compound, symmetry, system, functional, remark, result
IrSrTeO₆, P312, "(101̄0) surface plane, top layer SrO₂, then Ir, from the bulk band edges", r2SCAN, -, CBM depth below vacuum 3.4 eV
ordered Mg₀.₁₂₅Zn₀.₈₇₅Se, F4̄3m, Se self-interstitial, r2SCAN with HSE06 band edges, -, luminescence band width at 300 K for capture of an electron by the defect with charge +1 0.27 eV
InZnYTe₃, Pnma, -, r2SCAN+rVV10, -, hole mass along the b-axis 0.46 m₀; effective hole mass along the crystallographic c axis 0.46 m₀; hole effective mass along [100] 0.75 m₀
TaB₂(101̄1) [P6/mmm]/BaZnO₂(101̄0) [P3₁21] stack, -, -, r2SCAN+rVV10, this method failed a lab check: work of separation, work of interfacial separation 1.59 J/m²
Cu₃Ag₃P₂S₈, P1, -, r2SCAN, -, main Raman peak position 384 cm⁻¹; percentage of the total Raman spectral area in the strongest line 44; scattering efficiency of the strongest Raman-active phonon 7600 ×10⁻⁹ per cm per sr; Raman scattering efficiency dS/dΩ summed over all modes 17000 ×10⁻⁹ per cm per sr; average electronic dielectric constant 7.51
SnIn₂O₅, Pnma, -, r2SCAN, -, second-order elastic constant C11 262 GPa; second-order elastic constant C12 163 GPa; second-order elastic constant C13 111 GPa; second-order elastic constant C22 287 GPa; second-order elastic constant C23 140 GPa; second-order elastic constant C33 245 GPa
orthorhombic perovskite ZrSrO₃, Pnma, +2.25% shear strain between [010] and [100], HSE06, -, calculated VBM–CBM gap 5.3 eV
GaInCu, P4₂/mmc, -, r2SCAN, -, Cu 3d PDOS per atom integrated over occupied states 9.7; EF-referenced center of mass of the occupied Cu 3d partial DOS -3.71 eV; In 5s PDOS per atom integrated over occupied states 1.1; EF-referenced center of mass of the occupied In 5s partial DOS -5.90 eV; In 5p PDOS per atom integrated over occupied states 2.1; EF-referenced center of mass of the occupied In 5p partial DOS -3.76 eV
Np₃PtRb₂O₁₂, R3̄m, -, r2SCAN+U, -, net magnetic moment μ 0.1 μ_B/atom
AuCuPt₂, R3̄m, -, r2SCAN, -, shear modulus μ 57.2 GPa; elastic modulus 157 GPa; Poisson coefficient 0.38; calculated density 18 g/cc; hydrostatic bulk modulus 210 GPa; universal anisotropy index (5G_V/GR + KV/KR − 6) 1.4
Pt₂SiS₆, P3̄1m, temperature: 300, HSE06+D3, -, "κL along c at 300 K (HSE06, phonon BTE) 5.97 W/mK"
CdGeAsP, Cc, -, HSE06 + SOC, -, Seebeck coefficient α at 600 K without doping -565 μV/K; Seebeck coefficient α at 900 K without doping -385 μV/K
WPm₆O₁₂, R3̄, -, r2SCAN, -, valence-band hole effective mass within the ab plane 2.7 m₀; effective hole mass along the crystallographic c axis 9.5 m₀
C₉H₁₃N₃O, P1̄, -, HSE06, -, calculated direct band gap 4.17 eV; bandgap calculated with spin–orbit coupling (SOC) 4.17 eV
cubic double perovskite CrSr₂SbO₆, -, -, r2SCAN+U, -, E above hull 8 meV per atom; calculated density 6.02 g/cc; formation energy per atom including spin-orbit coupling -2.606 eV atom⁻¹
C10H18N4O3, Cmcm, -, r2SCAN+rVV10, -, C 2p PDOS per atom integrated over occupied states 2.8; centre of gravity of the occupied C 2p states with respect to the top of the valence band -4.86 eV; H 1s PDOS per atom integrated over occupied states 0.6; centre of gravity of the occupied H 1s states with respect to the top of the valence band -5.12 eV; O 2p PDOS per atom integrated over occupied states 5.1; centre of gravity of the occupied O 2p states with respect to the top of the valence band -3.25 eV
PbIrCsH₆, P3m1, -, HSE06, -, calculated VBM–CBM gap 2.9 eV
Zr₂LaF₁₁, Ibam, -, r2SCAN, -, second-order elastic constant C11 187 GPa; second-order elastic constant C12 67.0 GPa; second-order elastic constant C13 50.3 GPa; second-order elastic constant C22 154 GPa; second-order elastic constant C23 66.7 GPa; second-order elastic constant C33 93.5 GPa
ZrSrTeO₆, P312, at 3 GPa, HSE06, -, calculated smallest valence-to-conduction band gap at the same k-point 4.767 eV; median optical transition energy E_med 11.41 eV
ZrGeO4, I41/a, (105) surface, r2SCAN, -, surface formation energy 1.4 J/m²
Li₂B₆O₉F₂, Cc, -, r2SCAN, -, E above hull 0.0 meV per atom; cohesive energy of the solid 6.24 eV atom⁻¹; calculated density 2.22 g/cc
MoFeLaCaO₆, Pc, -, r2SCAN+U, -, "Pugh's ratio B/G 2.34; longitudinal acoustic velocity 6.95 km/s; shear-wave speed cs 3.62 km/s; average elastic wave velocity vm 4.05 km/s; ΘD 525 K; κL,min 1.5 W/mK"
WO2Cl2, Pmc21, -, r2SCAN+rVV10, elastically unstable, second-order elastic constant C44 26.4 GPa; second-order elastic constant C55 -2.1 GPa; second-order elastic constant C66 -2.1 GPa
ScKTe₂, P6₃/mmc, -, HSEsol, without LO-TO splitting, top zone-centre optical mode 261 cm⁻¹
HfLiRbS₃, Cmcm, "N on the S site, site 8f at 0 0.38 0.54", HSE06, -, ε(2+/+) − Ev 0.42 eV; Ec − ε(2+/+) 2.09 eV; ε(+/-) − Ev 0.92 eV; Ec − ε(+/-) 1.59 eV
Zn₄RuLa, F4̄3m, -, PBEsol, -, N(E) within ~0.2 eV of EF 0.625 states/eV per atom
cubic GeS, Fm3̄m, at 2 GPa, LDA, -, shear modulus (VRH average) 60.32 GPa; E_Hill 146.5 GPa; elastic stiffness constant C11 237.4 GPa; elastic stiffness constant C44 38.24 GPa
Mg₂SrS₃, P3̄m1, at 600 K, r2SCAN, -, median phonon MFP for thermal transport 4.9 nm; median phonon group velocity (heat-carrying modes) 2.8 km/s; median heat-carrier lifetime 2.0 ps
"GeO₂(110) [P4₂/mnm] on top of MnO₂(110) [P4₂/mnm], fit 2", -, -, r2SCAN+rVV10 with HSE06 band edges, -, Ev(film) - Ev(substrate) -0.266 eV; Ec(film) - Ec(substrate) 1.71 eV
ZrHfCa₂O₆, P2₁/c, -, r2SCAN, -, calcium electric field gradient (Vzz) -2.54 ×10²¹ V/m²; asymmetry parameter of the electric field gradient at Ca 0.33; magnitude of the Ca quadrupole coupling constant 2.51 MHz; max. NQR freq. (Ca) 0.531 MHz; hafnium electric field gradient (Vzz) 5.58 ×10²¹ V/m²; asymmetry parameter of the electric field gradient at Hf 0.53
BiInRb₂, Cmcm, -, HSE06, -, lowest optical phonon frequency at Γ (imaginary shown as negative) -64.84 cm⁻¹
Ni₄B₃, Pnma, -, r2SCAN, -, unscreened Drude ħω_p 2.80 eV; minimum unscreened plasma energy over polarizations 2.36 eV; plasmonic figure of merit −ε′/ε″ at 633 nm 0.09; solar absorptivity of the opaque material 42 %; daylight transmission at 10 nm thickness 21 %; absorptive part ε2 of the interband dielectric function averaged from 800 to 2500 nm 38